Simulation summary

KTaF₆ in Fm-3m by r2SCAN+rVV10 → conventional cell volume (32 atoms) 738.8 Å³
V₇WMo₄Pd₄ in I4mm by r²SCAN → conventional cell volume (Z = 2) 461.7 Å³, volume per atom 14.43 Å³
RbAg₂CuTe₂ in C2/m by r2SCAN+rVV10 → conventional cell volume (24 atoms) 646.1 Å³, volume per atom 26.92 Å³
ZrMoS4 in C2/m by rev-vdW-DF2 → conventional cell volume (Z = 2) 234.1 Å³, volume per atom 19.51 Å³
CaLaPdSi2 in C2/m by r²SCAN → conventional cell volume 459.8 Å³, number of formula units Z 4, volume per atom 22.99 Å³
VSnO4 in Pmn21 by HISS → conventional cell volume 142.4 Å³, number of formula units Z 2, volume per atom 11.87 Å³
TaNiAgAl in F-43m by r²SCAN → conventional cell volume (16 atoms) 239.9 Å³, volume per atom 15.00 Å³
four-layer hexagonal BaRuO₃ by r²SCAN → conventional cell volume (Z = 4) 273.0 Å³
IrPTe in P2₁/c by r²SCAN → conventional cell volume 231.9 Å³, number of formula units Z 4
YGa in Cmcm by HSE03 → conventional cell volume (Z = 4) 193.1 Å³
PtRhB2 in I-4m2 by OFR2 → conventional cell volume (8 atoms) 106.9 Å³, volume per atom 13.37 Å³
KIBr in C2/m by PET-OMAD-S (machine-learned potential) → conventional cell volume 528.1 Å³, number of formula units Z 4
CuAl2-type NiZr₂ by r²SCAN → conventional cell volume (Z = 4) 219.4 Å³
IrRh2Al4 in Cmmm by r²SCAN → conventional cell volume 206.1 Å³, number of formula units Z 2
NiBr₂ in R-3m by rev-vdW-DF2 → conventional cell volume (hexagonal axes) 209.4 Å³, number of atoms in the cell 9
6H-perovskite Ba₃BiRu₂O₉ by r²SCAN → conventional cell volume 906.6 Å³, number of atoms in the cell 60, volume per atom 15.11 Å³
Au₄Ca₄Bi₃Sb in P-43m by PET-MAD-S 1.6 (machine-learned potential) → conventional cell volume (12 atoms) 326.8 Å³
SrSb₄O₆Br₂ in I4/mmm by r2SCAN+D3(BJ) → conventional cell volume (26 atoms) 461.4 Å³
RhNi2AgAl4 in P4/mmm by HSE06 → conventional cell volume 106.0 Å³, number of atoms in the cell 8
Li₂TaAsO₆ in R-3 by PET-OMat-S (machine-learned potential) → conventional cell volume (hexagonal axes, Z = 3) 296.6 Å³
CoCl₂ in P4₂/nmc by r2SCAN+U+rVV10 → conventional cell volume 142.3 Å³, number of atoms in the cell 6
Ta₂Be₁₇ in R-3m by r²SCAN → conventional cell volume (hexagonal axes, 57 atoms) 499.9 Å³, volume per atom 8.770 Å³
LiFeAsO4 in Pc by r2SCAN+U → conventional cell volume (14 atoms) 183.0 Å³, volume per atom 13.07 Å³
3R-InAgO₂ by HSE06 → conventional cell volume (hexagonal axes, 12 atoms) 178.3 Å³